DFT results

AlGe in P-1 was studied in DFT-r2SCAN, where its 24 component of the elastic stiffness tensor in Voigt notation equals -5.4 GPa, its 25 component of the elastic stiffness tensor in Voigt notation equals -2.8 GPa, its 26 component of the elastic stiffness tensor in Voigt notation equals -5.2 GPa, its 34 component of the elastic stiffness tensor in Voigt notation equals -13.9 GPa, its 35 component of the elastic stiffness tensor in Voigt notation equals -12.9 GPa and its 36 component of the elastic stiffness tensor in Voigt notation equals -2.0 GPa.

Within DFT-r2SCAN, CaCu5-type YCu5 (remark: metallic, and in good metals electrons carry most of the heat) is found to have a κe (Wiedemann–Franz, 300 K) of 85 W/m·K, a Pugh ratio (K/G) of 2.61, a longitudinal acoustic velocity of 4.91 km s⁻¹, a shear sound velocity of 2.47 km s⁻¹, a vm of 2.77 km s⁻¹, a ΘD of 338 K and a lower limit of lattice thermal conductivity of 0.92 W/m·K.

Within DFT-r2SCAN, a-SiO2–MgO–Al2O3 (57 mol% SiO2, 35.5 mol% MgO, 7.5 mol% Al2O3) (remark: a learned potential made the glass) is found to have an energy of formation per atom of -2.933 eV/atom.

Rb2K2OsO4 in C2/m, no. 12 was studied in DFT-r2SCAN, where its formation energy from the elements equals -1.44 eV/atom.